First-principles data

[DFT-HSE06] anatase-type O2Sn: total magnetic moment per formula unit = 0.00 Bohr magnetons
[r²SCAN+rVV10] Ac2GeI2 (R-3m): total magnetic moment per formula unit = 0.00 Bohr magnetons
[optB86b-vdW] Co2NiRu5 (I4/mmm) (remark: another spin order may be lower): total magnetic moment per formula unit = 1.57 Bohr magnetons
[DFT-r2SCAN] Zr3TiN (P21/m): total magnetic moment per formula unit = 0.00 Bohr magnetons